Calculated properties

crystal & symmetry & system & theory & mean in-plane stress, positive in tension [GPa] \\
\hline
Sn$_{3}$MgPbSe$_{2}$Te$_{3}$ & Amm2, no. 38 & (001) plane strained biaxially by -0.5% & PBEsol & -0.717 \\
BaSrGa$_{6}$AlIn & Imm2 & biaxial ε$_{∥}$ = +2%, (010) plane & r²SCAN & 1.801 \\
Zr$_{3}$Hf$_{2}$N$_{4}$ & P$\bar{3}$m1, no. 164 & ε$_{biax}$ = +3% in the (0001) plane, all other strains zero & r²SCAN & 14.49 \\